Calculated properties

Compound  Symmetry  Theory  E_hull [meV atom⁻¹]  Atomization energy per atom [eV/atom]  Density of states at the Fermi energy [per eV per atom]  Band value of the electronic specific heat coefficient [mJ/(mol K²)]  D_calc [g/cm3]  Formation energy E_f calculated with spin–orbit coupling (SOC) [eV/atom]
Ca2La4Sb3N2  No. 139  r2SCAN+rVV10  93  4.96  0.28  7.2  5.48  -1.391
Hf6ZrTi2  No. 191  r2SCAN  60  5.87  0.72  15.30  10.86  0.049